Crystal  Symmetry  Functional  Result
Ba2SrSc  F-43m  LAK  cell volume (Z = 4) 791.2 Å³; volume per atom 49.45 Å³
LiAgTe  P-6m2  PET-OMAD-S (machine-learned potential)  cell volume (Z = 1) 74.62 Å³
Mo2Zn2C  P63/mmc  PET-OMAD-S (machine-learned potential)  cell volume (Z = 2) 140.0 Å³; volume per atom 14.00 Å³
LiInPb2O6  P-31m  PBEsol  cell volume 130.7 Å³; number of formula units Z 1
KGeH3 (potassium germyl)  P21/m  r2SCAN  cell volume (10 atoms) 167.9 Å³
Ta3P5  Cmcm  PET-MAD-S 1.6 (machine-learned potential)  cell volume 601.9 Å³; number of formula units Z 4; volume per atom 18.81 Å³
Ba2ZrPbO6  P4/mmm  WC  cell volume (Z = 1) 153.3 Å³; volume per atom 15.33 Å³
CaIn4Zn2  I4/mmm  r2SCAN  cell volume (14 atoms) 329.5 Å³; volume per atom 23.54 Å³
Hf5Te8  C2/m  r2SCAN  cell volume 747.6 Å³; number of formula units Z 2
Sr2ZnTeO6  C2/m  HSE06  cell volume (Z = 2) 251.6 Å³
Co2Cu2Al  I4/mmm  EAM (force field)  cell volume 124.2 Å³; number of atoms in the cell 10
Ca2PdPt3  R-3m  TM  cell volume (hexagonal axes) 332.5 Å³; number of atoms in the cell 18
AgSc2SbTe2  P3m1  PBE  cell volume 169.6 Å³; number of formula units Z 1
Ag2InSbSe4  Aem2  PBEsol  cell volume (32 atoms) 880.7 Å³
CrMoO4  Pnc2  r2SCAN+U  cell volume 126.1 Å³; number of atoms in the cell 12
wurtzite aluminum phosphide  P63mc  r2SCAN  cell volume (Z = 2) 81.97 Å³
Ba2ZrTaO6  Fm-3m  r2SCAN  cell volume (Z = 4) 571.2 Å³
K2GeH6  Fm-3m  r2SCAN  cell volume (36 atoms) 484.9 Å³; volume per atom 13.47 Å³
La4AsPI4  C2/m  r2SCAN+D3(BJ)  cell volume 718.9 Å³; number of atoms in the cell 20
Y2Sc3Si4  P21/c  r2SCAN  cell volume 367.2 Å³; number of formula units Z 2
bcc niobium  -  PBEsol  cell volume (2 atoms) 34.88 Å³
La2CF2  P-3m1  HISS+SOC  cell volume (5 atoms) 90.47 Å³
Na2FeS2  Ibam  r2SCAN  cell volume (20 atoms) 406.2 Å³; volume per atom 20.31 Å³
HfZr3Co4Ni4Zn4  P-43m  r2SCAN+rVV10  cell volume 214.7 Å³; number of atoms in the cell 16; volume per atom 13.42 Å³
Y2PTe  R-3m  PET-OMAD-S (machine-learned potential)  cell volume (hexagonal axes, 12 atoms) 297.8 Å³
LaOI  P4/nmm  PBE+D3(BJ)  cell volume (Z = 2) 153.9 Å³
Tl4Cr2F2I5Cl  C2/m  SevenNet-l3i5 (machine-learned potential)  cell volume 882.3 Å³; number of formula units Z 2; volume per atom 31.51 Å³
Zn2TeSe  P-4m2  HSE06+D3  cell volume (4 atoms) 99.16 Å³
SrMo2SiGeC  P4mm  PBEsol  cell volume (Z = 1) 98.95 Å³
La2GdAs2  R-3m  r2SCAN  cell volume (hexagonal axes, Z = 3) 476.6 Å³
LiAlSi2O6  C2/c  revPBE  cell volume (Z = 4) 411.6 Å³; volume per atom 10.29 Å³
Na2Ce2CrS6  C2/m  r2SCAN  cell volume 530.6 Å³; number of formula units Z 2; volume per atom 24.12 Å³